DFT results

According to hybrid DFT (HSE06), CBr$_2$Se$_4$ (Pna2$_1$, orthorhombic) has an average electron effective mass of 0.49 m_e.

According to hybrid DFT (HSE06), a missing titanium atom complexed with a niobium dopant on a titanium site in anatase (TiO$_2$) (remark: the host may rearrange around Nb_Ti–v_Ti(+2); shallow levels aren't counted) has a max. stable charge state of 2 e.

According to WC, Y2ZnSnO6 (C2/m) (at 7.5 GPa) has a calculated smallest direct gap of 2.858 eV.

At the DFT (r2SCAN) level, Fe6CoIr (P4/mmm) shows an average interband contribution to Im(ε) in the 800–2500 nm range of 39.

At the DFT (r2SCAN) level, Sc$_3$PtAg$_2$ (P4/mmm, tetragonal) shows a hyperbolic spectral bandwidth Δ(ħω) of 0.00 eV and an average interband contribution to Im(ε) in the 800–2500 nm range of 15.

At the DFT (r2SCAN) level, ordered MgGa$_{0.5}$Al$_{1.5}$ (R-3m, rhombohedral) (remark: metallic, and in good metals electrons carry most of the heat) shows a Pugh's ratio B/G of 2.27, a longitudinal wave speed c$_L$ of 5.97 km/s, a shear wave velocity of 3.15 km/s, a mean sound velocity v$_m$ of 3.52 km/s, a Debye temperature T$_D$ of 398 K and a κ$_L$,min of 0.99 W/m-K.

According to DFT (r2SCAN), YCu$_2$O$_4$ (I4$_1$/a, tetragonal) has a main component V$_{zz}$ of the EFG tensor at O of 9.37 ×10²¹ V/m², an EFG asymmetry parameter η at the O site of 0.69, an O quadrupolar coupling constant C$_Q$ (absolute value) of 5.80 MHz and an O NQR frequency ν$_{NQR}$ (highest line) of 1.61 MHz.

At the DFT (r2SCAN) level, MgRhAgIn (F-43m, cubic) shows an unscreened intraband plasma energy of 6.98 eV, an energy of the lowest-lying plasmon of 11.99 eV, a plasmonic quality factor −ε$_1$/ε$_2$ at 633 nm of 0.66, a solar absorptance of an opaque sample of 33 %, a T$_{lum}$ (film thickness 10 nm) of 49 % and an average interband contribution to Im(ε) in the 800–2500 nm range of 13.

According to DFT (r2SCAN), Sr$_2$YPd$_4$Sb$_3$ (P-4m2, tetragonal) has a worst-axis ρ$_{0λ}$ of 31.1 ×10⁻¹⁶ Ω m².

At the DFT (r2SCAN) level, Cd$_5$ZnS$_3$Te$_3$ (Cm, monoclinic) shows an average electron effective mass of 0.12 m_e.

At the r2SCAN+rVV10 level, La$_2$SiO$_4$I$_2$ (P-1, triclinic) shows a layer exfoliation energy of 12.3 meV/Å^2, an exfoliation energy of 25 meV/atom, an ionisation energy of the monolayer of 6.99 eV and an E$_{vac}$ − E$_{CBM}$ (monolayer) of 3.26 eV.

At the TM level, Ca$_3$La$_3$As$_2$PS$_3$ (Cm, monoclinic) (on the lattice of Ca3Y3As2PS3) shows a calculated E$_g$ of 0.39 eV.